First-principles data

Q: What does PBEsol give for Zr₅Bi₃Sb (P6₃/mcm)?
A: The mean linear thermal expansion at 300 K in the full quasi-harmonic approximation by PBEsol is 12.4 10⁻⁶/K and the share of the other modes' expansion at 300 K that stiffening modes cancel, by PBEsol is 0.0 %.